DFT results

BaZn$_{2}$Ga$_{2}$ (space group P4/nmm) by SevenNet-l3i5 (machine-learned potential) -> unit cell volume (10 atoms) 226.7 Å³, volume per atom 22.67 Å³
ZnH$_{2}$P$_{2}$O$_{7}$ (space group C2/c) by r2SCAN -> conventional cell volume (Z = 4) 486.7 Å³